Computed values

Within r²SCAN, Ti₅Nb₄Pt₆B₁₈ (P6̄m2, no. 187) is found to have a unit-cell volume of 342.9 Å³ and a number of formula units Z of 1.

Zn₅S₄Te (I4̄m2, no. 119) was studied in GGA-PBEsol, where its unit-cell volume equals 415.8 Å³ and its number of formula units Z equals 2.

Within r²SCAN, MgCd₃Se₄ (Amm2, no. 38) is found to have a unit-cell volume of 452.0 Å³ and a number of formula units Z of 2.

Within optB88-vdW, HfZr₂BC (C2/c, no. 15) is found to have a unit-cell volume of 324.8 Å³ and a number of atoms in the cell of 20.

Within GGA-PBEsol, Al₄P₂AsSb (Pmm2, no. 25) is found to have a unit-cell volume (8 atoms) of 184.4 Å³ and a volume per atom of 23.05 Å³.

Within r²SCAN, MgAuPb (F-43m) is found to have a unit-cell volume of 288.4 Å³ and a number of atoms in the cell of 12.

Within PET-OMat-S (machine-learned potential), Sc₃UCu₈Si₈ (I4mm, no. 107) is found to have a unit-cell volume of 602.3 Å³, a number of formula units Z of 2 and a volume per atom of 15.06 Å³.

Ti₃Se₂O₄ (C2, no. 5) was studied in PET-OMat-S (machine-learned potential), where its unit-cell volume equals 457.8 Å³, its number of atoms in the cell equals 18 and its volume per atom equals 25.44 Å³.

Within r2SCAN+rVV10, TlCrTe₂ (R3̄m, no. 166) is found to have a unit-cell volume (hexagonal axes) of 337.2 Å³, a number of formula units Z of 3 and a volume per atom of 28.10 Å³.

Within PET-MAD-S 1.6 (machine-learned potential), Cr3C2 (Cmcm) is found to have a unit-cell volume (Z = 4) of 176.7 Å³ and a volume per atom of 8.835 Å³.

Within r²SCAN, KRhAu₃C₆N₆ (P312, no. 149) is found to have a unit-cell volume of 308.1 Å³, a number of atoms in the cell of 17 and a volume per atom of 18.12 Å³.

Within rev-vdW-DF2, NiBrI (R3m, no. 160) is found to have a unit-cell volume (hexagonal axes, 9 atoms) of 229.1 Å³.